Ta3AlC [Cmcm] was studied in r2SCAN+SOC, where its calculated band gap equals 0.00 eV.
CsMnBr3 [P63/mmc] was studied in r2SCANh, where its calculated band gap equals 4.59 eV.
Within HSE06, Ca3PuTi4O12 [Pm] is found to have a calculated band gap of 0.00 eV.
HgCd2O3 [R-3m] was studied in HSE06, where its calculated band gap equals 1.32 eV.
Within r2SCAN+rVV10, Zr2WSe7 [P-3m1] is found to have a calculated band gap of 0.00 eV.
Within LDA, TaNiCu4 [F-43m] is found to have a calculated band gap of 0.00 eV.
Within HSEsol+SOC, K4Cu3Ag [Pmm2] is found to have a calculated band gap of 0.00 eV.
melilite-type Eu2MgSi2O7 was studied in HSE06, where its calculated band gap equals 2.24 eV.
In the lab, K3WO3F3 (monoclinic, Cm) shows a band gap of 4.3 eV (298 K). Within HSE06, K3WO3F3 [R3] is found to have a calculated band gap of 6.21 eV.
Within HSE06, Hf2WV2Se10 [P-3m1] is found to have a calculated band gap of 0.00 eV.
A random alloy of NiZnP2O7 [C2/m] was studied in HSE06, where its calculated band gap equals 5.25 eV.
Rb3K2NpO6 [C2/m] was studied in HSE06, where its calculated band gap equals 3.34 eV.